DFT results

crystal & symmetry & system & theory & remark & result \\
\hline
Ni3B on AlGaAs2(001) & - & - & r²SCAN & - & energy per unit interface area 1.16 J m⁻² \\
cubic cesium auride (110) on cubic silver phosphate (110) & - & - & r²SCAN+rVV10 with HSE06 band edges & - & valence-band edge of the film above that of the substrate 1.22 eV; conduction-band edge of the film above that of the substrate 0.52 eV \\
barium zincate & Pnma & - & r²SCAN & - & single-crystal elastic constant C11 110 GPa; single-crystal elastic constant C12 54.4 GPa; single-crystal elastic constant C13 58.5 GPa; single-crystal elastic constant C22 159 GPa; single-crystal elastic constant C23 57.1 GPa; single-crystal elastic constant C33 110 GPa \\
PbGe & Pmma & on the lattice of SnGe & optB88-vdW & - & mean density of states in a window of roughly ±0.2 eV centred on E$_{F}$ 0.250 states/eV per atom; mean magnitude of the group velocity on the Fermi surface 5.314 10⁵ m/s \\
Li$_{12}$MnO$_{7}$ & C2 & - & r²SCAN+U & - & V/N 8.7 Å3/atom \\
Na3H2I & - & (100) film, about 9 Å thick (on the ordered crystal's own axes) & LDA & - & EA 1.81 eV \\
ordered NbMo$_{0.5}$W$_{0.5}$S$_{5}$ & P-4m2 & - & PET-OMAD-S (machine-learned potential) & - & V/N 24.4 Å3/atom \\
Ag$_{4}$Cu$_{2}$F$_{9}$ & C2/c & - & r²SCAN & - & local magnetic moment on Cu 0.88 μ_B \\
VPt$_{2}$S$_{6}$ & P-3m1 & - & PBEsol+DMFT & - & largest long-lived d-shell local moment in the paramagnetic state 1.094 μ_B; instantaneous d-shell moment (maximum over sites) 2.002 μ_B; QP mass enhancement 1.938 \\
KCu(CO3)F & Pmc21 & - & r²SCAN & - & average phonon frequency of the K atoms 141 cm⁻¹; average phonon frequency of the Cu atoms 206 cm⁻¹; average phonon frequency of the C atoms 1001 cm⁻¹; average phonon frequency of the O atoms 519 cm⁻¹; average phonon frequency of the F atoms 233 cm⁻¹ \\
TaW$_{4}$MoAs$_{6}$ & P3m1 & - & HSE & - & mean density of states in a window of roughly ±0.4 eV centred on E$_{F}$ 0.802 states/eV per atom \\
Cu$_{2}$ZnSiSe$_{2}$S$_{2}$ & C2 & - & r²SCAN & - & total (electronic + ionic) dielectric constant 9.8 \\
CdCr$_{2}$Te$_{3}$ & I-4m2 & - & r²SCAN+rVV10 & - & compression modulus 46 GPa \\
Pd15AgBi4 & P4/mmm & - & r²SCAN & - & nearest-neighbour Pd–Bi distance 2.77 Å; nearest-neighbour Pd–Ag distance 2.81 Å; minimum Pd–Pd interatomic distance 2.81 Å \\
Ti$_{2}$Ni$_{2}$GaSb & I-42d & Te atom occupying a Sb lattice site (TeSb), under the most favorable growth conditions for the defect & r²SCAN with HSE06 band edges & further charges may be stable & ΔE$_{f}$(q = +1) with the Fermi energy at the VBM -0.37 eV; ΔE$_{f}$(q = 0) with the Fermi energy at the VBM 0.33 eV \\
ScNbP & Pnma & - & r²SCAN & metallic, and in good metals electrons carry most of the heat & B/G 1.54; speed of longitudinal sound waves 7.10 km/s; speed of sound (transverse waves) 4.19 km/s; average speed of sound 4.64 km/s; T$_{D}$ 537 K; minimum phonon thermal conductivity 1.3 W m-1 K-1 \\
La$_{2}$O$_{2}$(O$_{2}$) & C2/m & (0 0 1) facet, terminated by O over La & r²SCAN & - & specific surface energy 0.83 J m⁻² \\
TiMnIrSn & F-43m & - & r²SCAN & - & density of states at the Fermi energy including spin-orbit interaction 0.47 per eV per atom \\
3R-indium monoselenide & - & - & HSE06+SOC & - & undoped Seebeck coefficient at 600 K in the density-of-states scattering model -916 μV K⁻¹; undoped Seebeck coefficient at 900 K in the density-of-states scattering model -623 μV K⁻¹ \\
ZnInGeAs$_{3}$ & I-42d & (1 0 5) facet & r²SCAN+rVV10 & - & specific surface energy 0.81 J m⁻² \\
a-ZnO–In$_{2}$O$_{3}$–SnO$_{2}$–Ga$_{2}$O$_{3}$ (48.5 mol% ZnO, 17 mol% In$_{2}$O$_{3}$, 30.3 mol% SnO$_{2}$, 4.2 mol% Ga$_{2}$O$_{3}$) & - & - & r²SCAN+rVV10 & a learned potential made the glass; this method failed its lab check; its conductivities tend to be low & Allen-Feldman thermal conductivity at 600 K 0.857 W m-1 K-1 \\
BaGd$_{2}$S$_{4}$ & Pnma & - & r²SCAN+rVV10 and HSE06 & - & total (electronic + ionic) dielectric constant 14.4 \\
YHSSe & P2$_{1}$/m & - & LDA & - & formation energy per atom -1.43 eV atom⁻¹ \\
BiMnO(AsO$_{4}$) & P-1 & - & r²SCAN+U & - & largest on-site spin moment (sphere-integrated) 4.22 μ_B \\